Computed values

Crystal	Symmetry	Functional	Remark	Ratio of electrical conductivity to relaxation time at 300 K without doping [×10¹⁸ per Ω m s]	Ratio of electrical conductivity to relaxation time at 600 K without doping [×10¹⁸ per Ω m s]	Ratio of electrical conductivity to relaxation time at 900 K without doping [×10¹⁸ per Ω m s]
ordered Mg0.25Hg0.75Te	I-42m	r2SCAN + spin-orbit coupling	The undoped crystal's own electrons and holes change the coefficient by 10 μV/K or more up to 10¹⁸ per cm³ at 300 K, up to 10¹⁹ at 600 K and up to 10¹⁹ at 900 K, and the second set's often at heavier doping and lower temperature too. Those values, of which some even have their sign reversed, hang on the gap, and on giving electrons and holes the same relaxation time. r2SCAN usually makes a gap too narrow. HSE06 gives these bands a gap of 0.54 eV	0.026	0.36	1.0
CuHg2BSe4	I-4	r2SCAN + spin-orbit coupling	The undoped crystal's own electrons and holes change the coefficient by 10 μV/K or more up to 10¹⁹ per cm³ at 300 K, up to 10²⁰ at 600 K and up to 10²⁰ at 900 K, and the second set's often at heavier doping and lower temperature too. Those values, of which some even have their sign reversed, hang on the gap, and on giving electrons and holes the same relaxation time. r2SCAN usually makes a gap too narrow	0.38	1.2	2.7